DFT results

beta-V2O5 (P21/m), +3% uniaxial strain along [010]
functional: r2SCAN+D3(BJ)
hole effective mass mh* harmonically averaged over directions: 2.304 m₀
strain-induced change in total energy: 7.386 meV atom⁻¹
σ (uniaxial, tension positive): 7.196 GPa

LaTaN2O (P4mm)
functional: DFT-HSE06
remark: doubtful
hole effective mass mh* harmonically averaged over directions: 0.902 m₀